FePt4PdP (P4/mmm) by PBEsol+DMFT → max. long-lived d moment (PM state) 3.067 μ_B, max. instantaneous d moment 3.170 μ_B
GaTiO3 (P21/m) by r2SCAN+U → ρ 3.63 g/cc, formation energy with respect to competing phases 162 meV per atom